FeTi3O8 [Immm], element: O, face: (1 0 0)
functional: r2SCAN+U
energy to create one oxygen vacancy on a crystal facet: -0.73 eV

Np₃PbK₄O₁₂ [Im-3m]
functional: DFT (r2SCAN)
hull distance: 0.0 meV atom⁻¹
atomization energy per atom: 5.34 eV atom⁻¹
ρ: 6.49 g cm⁻³
ΔHf (incl. SOC): -2.687 eV atom⁻¹

Pm-3m YbHg(110) on P21/c Pd7Se2(10-1)
functional: r2SCAN+rVV10
separation work: 2.89 J/m²
shortest interatomic distance across the interface: 2.66 Å
contact potential across the interface: -1.59 eV

hafnium disulfide (0001) [P-3m1]/germanium telluride (111) [Fm-3m] heterointerface
functional: r2SCAN+rVV10 with HSE06 band edges
valence band offset of HfS₂ with respect to GeTe: -1.88 eV
conduction band offset of HfS₂ with respect to GeTe: -0.32 eV

Pt3Si on Ge(111)
functional: r2SCAN with HSE06 band edges
n-type Schottky barrier height: 0.72 eV
p-type Schottky barrier height: -0.07 eV

Ba2In2O5 [P4/mmm]
functional: DFT-PBEsol
remark: doubtful
low-frequency dielectric constant: 63.4

Cd₄TeSe₂S [I-42m], vanadium substitutional on Cd
functional: r2SCAN+rVV10 with HSE06 band edges
zero-phonon line for hole capture in charge state 0: 1.25 eV
dFC (hole capture, initial charge state 0): 0.35 eV
average phonon energy ⟨ħω⟩ for hole trapping at a defect of charge 0: 22 meV
Huang–Rhys factor (lower bound) for hole capture in the 0 charge state: 15.4
classical barrier for nonradiative hole capture in charge state 0: 0.59 eV
free-to-bound emission peak (radiative hole capture, initial q = 0): 0.90 eV

Pd13Pt2 [P-1]
functional: DFT (r2SCAN)
Pd 4d partial density of states at the Fermi level per eV per Pd atom: 1.25
Pt 5d partial density of states at the Fermi level per eV per Pt atom: 1.25

Cu₂GeTe₂Se [Imm2]
functional: r2SCAN+rVV10
Fermi-level density of states: 0.20 per eV per atom

In₉Ni₂Rb(20-21) slab [P6/mmm]
functional: RPBE
remark: relaxed again to a volume 12% larger than its try's
RPBE ΔE_ads(*H): 0.00 eV

UCa₃Na₂S₆ [C2/m]
functional: hybrid DFT (HSE06)
calculated minimum vertical gap between the valence and conduction bands: 2.81 eV

platinum(II) sulfide (101) [P4₂/mmc]/ZnO₂H₂ (001) [P2₁2₁2₁] stack
functional: r2SCAN+rVV10
separation work: 1.31 J/m²
shortest interatomic distance across the interface: 2.05 Å
potential step due to the interface dipole: -0.331 eV

SiAs₄Se₈ [F-43m]
functional: hybrid DFT (HSE06)
calculated E_gap: 1.03 eV

Pd2Pt4Cu [C2/m]
functional: DFT (r2SCAN)
Vzz at the Pd nucleus: 1.33 ×10²¹ V/m²
Pd quadrupolar coupling magnitude: 21.2 MHz
highest-frequency Pd NQR line: 6.35 MHz
Vzz at the Cu nucleus: 0.77 ×10²¹ V/m²
EFG asymmetry parameter η at the Cu site: 0.37

CoZrSc [Cm]
functional: DFT (r2SCAN)
Sc 3d partial density of states at the Fermi level per eV per Sc atom: 0.59
Zr 4d partial density of states at the Fermi level per eV per Zr atom: 0.90
Co 3d partial density of states at the Fermi level per eV per Co atom: 0.36

Ag₄Sc₃Y [P4/mmm]
functional: MS-B86bl
DOS within ~0.2 eV of EF: 0.675 states/eV per atom

Zr2ON2 [P1]
functional: DFT (r2SCAN)
E_form: -2.40 eV atom⁻¹

EuSbO₄ [P2₁/c]
functional: DFT (r2SCAN)
second-order elastic constant C44: 95.9 GPa
second-order elastic constant C55: 61.7 GPa
second-order elastic constant C66: 30.8 GPa
second-order elastic constant C15: 16.1 GPa
second-order elastic constant C25: 15.2 GPa
second-order elastic constant C35: -0.3 GPa

Mn₂YSi [R3m]
functional: DFT (r2SCAN)
unscreened plasma frequency: 1.68 eV
vF,rms: 2.11 ×10⁵ m/s
product of resistivity and mean free path: 40.7 ×10⁻¹⁶ Ω m²
smallest intraband plasma frequency: 1.05 eV
maximum plasma frequency: 1.92 eV
product of bulk resistivity and mean free path (ρ0λ) along the optimal axis: 30.2 ×10⁻¹⁶ Ω m²

La2ZnO2 [I4/mmm]
functional: DFT (r2SCAN)
CIE L*: 56
CIELAB red-green coordinate a*: -13
CIELAB b* (+ yellow, − blue): 7
colour coordinate C* (CIELAB): 15

Sn₃Mn [P-1]
functional: DFT (r2SCAN)
remark: the magnetic order is undecided
net magnetic moment μ: 0.00 μB per atom

Sn₃Ir₂NiLa₃ [P-62m]
functional: DFT (r2SCAN)
mean Bader atomic volume of lanthanum: 20.9 Å3
mean Bader atomic volume of nickel: 16.7 Å3
mean Bader atomic volume of iridium: 26.6 Å3
mean Bader atomic volume of tin: 23.9 Å3

IrLa₄Se₂S(100) slab [P2/m], terminated by half a layer of SeS, with La beneath
functional: r2SCAN+rVV10
outward relaxation of surface S atoms relative to the slab center: -0.21 Å
outward relaxation of surface Se atoms relative to the slab center: -0.10 Å

CuSc5S8 [F-43m], at 600 K
functional: DFT (r2SCAN)
median free path ℓ of the phonons that carry heat: 26 nm
thermal-conductivity-weighted median phonon group velocity: 2.8 km/s
median lifetime of heat-carrying phonons: 8.7 ps